First-principles data

With DFT-r2SCAN, we obtain for tetragonal Fe8Si (space group #139) a plasma frequency of 5.03 eV, a rms Fermi velocity of 4.42 ×10⁵ m/s, a resistivity times mean free path of 10.2 ×10⁻¹⁶ Ω m², a lowest plasma frequency of 5.01 eV, a highest plasma frequency of 5.08 eV and a resistivity times mean free path along best axis of 9.34 ×10⁻¹⁶ Ω m².
With DFT-r2SCAN, we obtain for hexagonal AlZr4C3 (space group #194) a plasma frequency of 3.09 eV, a rms Fermi velocity of 5.47 ×10⁵ m/s, a resistivity times mean free path of 28.5 ×10⁻¹⁶ Ω m², a lowest plasma frequency of 1.66 eV, a highest plasma frequency of 3.60 eV and a resistivity times mean free path along best axis of 21.2 ×10⁻¹⁶ Ω m².
With DFT-r2SCAN, we obtain for cubic IrCo3 (space group #221) a plasma frequency of 6.83 eV, a rms Fermi velocity of 5.23 ×10⁵ m/s, a resistivity times mean free path of 6.36 ×10⁻¹⁶ Ω m² and a spin polarisation of current of 10 %.
Calculations on orthorhombic NiSc2S (space group #63) with DFT-r2SCAN yield a plasma frequency of 3.29 eV, a rms Fermi velocity of 3.05 ×10⁵ m/s, a resistivity times mean free path of 15.4 ×10⁻¹⁶ Ω m², a lowest plasma frequency of 1.54 eV, a highest plasma frequency of 4.01 eV and a resistivity times mean free path along best axis of 11.2 ×10⁻¹⁶ Ω m².
With DFT-r2SCAN, we obtain for hexagonal Al3NiNb3Si2 (space group #189) a plasma frequency of 1.79 eV, a rms Fermi velocity of 3.12 ×10⁵ m/s, a resistivity times mean free path of 50.9 ×10⁻¹⁶ Ω m², a lowest plasma frequency of 1.60 eV, a highest plasma frequency of 2.11 eV and a resistivity times mean free path along best axis of 38.0 ×10⁻¹⁶ Ω m².
Calculations on MoRu6Al5 (space group Immm) with DFT-r2SCAN yield a plasma frequency of 3.69 eV, a rms Fermi velocity of 4.36 ×10⁵ m/s, a resistivity times mean free path of 17.4 ×10⁻¹⁶ Ω m², a lowest plasma frequency of 2.77 eV, a highest plasma frequency of 4.18 eV and a resistivity times mean free path along best axis of 13.8 ×10⁻¹⁶ Ω m².
With r2SCAN+U, we obtain for orthorhombic FeAg2O4 (space group #70) a plasma frequency of 0.96 eV, a rms Fermi velocity of 1.56 ×10⁵ m/s, a resistivity times mean free path of 93.3 ×10⁻¹⁶ Ω m², a lowest plasma frequency of 0.64 eV, a highest plasma frequency of 1.34 eV and a resistivity times mean free path along best axis of 50.1 ×10⁻¹⁶ Ω m².
With DFT-r2SCAN, we obtain for tetragonal Bi2IrHf4 (space group #140) a plasma frequency of 2.08 eV, a rms Fermi velocity of 3.32 ×10⁵ m/s, a resistivity times mean free path of 39.7 ×10⁻¹⁶ Ω m², a lowest plasma frequency of 1.46 eV, a highest plasma frequency of 2.96 eV and a resistivity times mean free path along best axis of 18.0 ×10⁻¹⁶ Ω m².
With DFT-r2SCAN, we obtain for orthorhombic FeMgP (space group #62) a plasma frequency of 2.72 eV, a rms Fermi velocity of 3.43 ×10⁵ m/s, a resistivity times mean free path of 24.4 ×10⁻¹⁶ Ω m², a lowest plasma frequency of 2.59 eV, a highest plasma frequency of 2.81 eV and a resistivity times mean free path along best axis of 22.4 ×10⁻¹⁶ Ω m².
With DFT-r2SCAN, we obtain for rhombohedral Pt2Ba3 (space group #167) a plasma frequency of 2.18 eV, a rms Fermi velocity of 3.81 ×10⁵ m/s, a resistivity times mean free path of 41.1 ×10⁻¹⁶ Ω m², a lowest plasma frequency of 1.94 eV, a highest plasma frequency of 2.58 eV and a resistivity times mean free path along best axis of 29.6 ×10⁻¹⁶ Ω m².
With DFT-r2SCAN, we obtain for Ti3GaH (space group Pm-3m) a plasma frequency of 2.67 eV, a rms Fermi velocity of 2.15 ×10⁵ m/s and a resistivity times mean free path of 16.4 ×10⁻¹⁶ Ω m².
With DFT-r2SCAN, we obtain for Nb4CuC2S (space group P-6m2) a plasma frequency of 3.25 eV, a rms Fermi velocity of 4.73 ×10⁵ m/s, a resistivity times mean free path of 22.8 ×10⁻¹⁶ Ω m², a lowest plasma frequency of 3.00 eV, a highest plasma frequency of 3.36 eV and a resistivity times mean free path along best axis of 21.0 ×10⁻¹⁶ Ω m².
Calculations on SrCuSb (space group P-6m2) with r2SCAN+rVV10 yield a plasma frequency of 1.94 eV, a rms Fermi velocity of 4.26 ×10⁵ m/s, a resistivity times mean free path of 62.6 ×10⁻¹⁶ Ω m², a lowest plasma frequency of 1.45 eV, a highest plasma frequency of 2.14 eV and a resistivity times mean free path along best axis of 56.6 ×10⁻¹⁶ Ω m².
With DFT-r2SCAN, we obtain for orthorhombic SnAgCa (space group #44) a plasma frequency of 2.86 eV, a rms Fermi velocity of 5.50 ×10⁵ m/s, a resistivity times mean free path of 37.7 ×10⁻¹⁶ Ω m², a lowest plasma frequency of 1.75 eV, a highest plasma frequency of 3.49 eV and a resistivity times mean free path along best axis of 26.3 ×10⁻¹⁶ Ω m².
With DFT-r2SCAN, we obtain for orthorhombic NiSbF (space group #31) a plasma frequency of 1.66 eV, a rms Fermi velocity of 2.93 ×10⁵ m/s, a resistivity times mean free path of 59.1 ×10⁻¹⁶ Ω m², a lowest plasma frequency of 0.69 eV, a highest plasma frequency of 2.26 eV and a resistivity times mean free path along best axis of 34.6 ×10⁻¹⁶ Ω m².
Calculations on tetragonal VRu2Ge (space group #123) with DFT-r2SCAN yield a plasma frequency of 2.07 eV, a rms Fermi velocity of 2.58 ×10⁵ m/s, a resistivity times mean free path of 31.9 ×10⁻¹⁶ Ω m², a lowest plasma frequency of 1.92 eV, a highest plasma frequency of 2.35 eV and a resistivity times mean free path along best axis of 26.5 ×10⁻¹⁶ Ω m².
With DFT-r2SCAN, we obtain for monoclinic Nb5Ta5Ti2 (space group #12) a plasma frequency of 3.76 eV, a rms Fermi velocity of 2.60 ×10⁵ m/s, a resistivity times mean free path of 10.3 ×10⁻¹⁶ Ω m², a lowest plasma frequency of 3.54 eV, a highest plasma frequency of 4.17 eV and a resistivity times mean free path along best axis of 9.13 ×10⁻¹⁶ Ω m².
Calculations on tetragonal Mn5WV4 (space group #123) with DFT-r2SCAN yield a plasma frequency of 4.07 eV, a rms Fermi velocity of 3.73 ×10⁵ m/s, a resistivity times mean free path of 12.0 ×10⁻¹⁶ Ω m², a lowest plasma frequency of 3.67 eV, a highest plasma frequency of 4.25 eV and a resistivity times mean free path along best axis of 10.9 ×10⁻¹⁶ Ω m².
With DFT-r2SCAN, we obtain for Zr2CSb (space group P63/mmc) a plasma frequency of 4.84 eV, a rms Fermi velocity of 5.75 ×10⁵ m/s, a resistivity times mean free path of 12.5 ×10⁻¹⁶ Ω m², a lowest plasma frequency of 4.00 eV, a highest plasma frequency of 5.21 eV and a resistivity times mean free path along best axis of 10.8 ×10⁻¹⁶ Ω m².
With DFT-r2SCAN, we obtain for PdPt2Cu5 (space group I4/mmm) a plasma frequency of 5.51 eV, a rms Fermi velocity of 7.57 ×10⁵ m/s, a resistivity times mean free path of 13.2 ×10⁻¹⁶ Ω m², a lowest plasma frequency of 5.42 eV, a highest plasma frequency of 5.56 eV and a resistivity times mean free path along best axis of 13.1 ×10⁻¹⁶ Ω m².
Calculations on tetragonal IrSrGe3 (space group #107) with DFT-r2SCAN yield a plasma frequency of 4.07 eV, a rms Fermi velocity of 6.33 ×10⁵ m/s, a resistivity times mean free path of 19.7 ×10⁻¹⁶ Ω m², a lowest plasma frequency of 3.70 eV, a highest plasma frequency of 4.73 eV and a resistivity times mean free path along best axis of 14.2 ×10⁻¹⁶ Ω m².
With DFT-r2SCAN, we obtain for Sc6Pt5Ag (space group Immm) a plasma frequency of 5.36 eV, a rms Fermi velocity of 5.63 ×10⁵ m/s, a resistivity times mean free path of 10.2 ×10⁻¹⁶ Ω m², a lowest plasma frequency of 4.86 eV, a highest plasma frequency of 5.62 eV and a resistivity times mean free path along best axis of 9.19 ×10⁻¹⁶ Ω m².
With DFT-r2SCAN, we obtain for orthorhombic PtRh3Nb2 (space group #65) a plasma frequency of 4.04 eV, a rms Fermi velocity of 3.58 ×10⁵ m/s, a resistivity times mean free path of 12.0 ×10⁻¹⁶ Ω m², a lowest plasma frequency of 3.62 eV, a highest plasma frequency of 4.65 eV and a resistivity times mean free path along best axis of 9.22 ×10⁻¹⁶ Ω m².
Calculations on orthorhombic Au3Y (space group #59) with DFT-r2SCAN yield a plasma frequency of 4.58 eV, a rms Fermi velocity of 6.94 ×10⁵ m/s, a resistivity times mean free path of 17.7 ×10⁻¹⁶ Ω m², a lowest plasma frequency of 4.23 eV, a highest plasma frequency of 4.83 eV and a resistivity times mean free path along best axis of 15.5 ×10⁻¹⁶ Ω m².